DFT results

Calculations on NaMgAs [P4/nmm] with r2SCAN meta-GGA yield a unit-cell volume of 137.3 Å³ and a number of formula units Z of 2.

With DFT (PBEsol), we obtain for IrPt [R-3m] a unit-cell volume (hexagonal axes) of 87.15 Å³ and a number of formula units Z of 3.

With r2SCAN meta-GGA, we obtain for Fe2SiP [Pmc2_1] a unit-cell volume (8 atoms) of 93.20 Å³.

With DFT (PBEsol), we obtain for In3As2Sb [Cm] a unit-cell volume (24 atoms) of 726.9 Å³.

Calculations on KTcO(AsO4) [Pna2_1] with r2SCAN meta-GGA yield a unit-cell volume of 953.0 Å³, a number of formula units Z of 8 and a volume per atom of 14.89 Å³.

Calculations on PtNiGe2 [Pmc2_1] with DFT (PBE) yield a unit-cell volume of 121.9 Å³ and a number of formula units Z of 2.

Calculations on Fe10CoPd [P-1] with r2SCAN meta-GGA yield a unit-cell volume (Z = 1) of 144.2 Å³.

With r2SCAN+rVV10, we obtain for LuIrFeB2 [I-4m2] a unit-cell volume (10 atoms) of 122.9 Å³.

Calculations on Ca2ScTaO6 [P4/mmm] with DFT (PBEsol) yield a unit-cell volume of 128.1 Å³ and a number of formula units Z of 1.

Calculations on Cu2HgSnSe3Te [Cm] with HSE06 hybrid DFT yield a unit-cell volume of 420.0 Å³, a number of formula units Z of 2 and a volume per atom of 26.25 Å³.

With r2SCAN meta-GGA, we obtain for GaAl4As5 [Cm] a unit-cell volume of 457.2 Å³ and a number of formula units Z of 2.

Calculations on MnP-type platinum silicide with DFT (PBE) yield a unit-cell volume (8 atoms) of 123.0 Å³.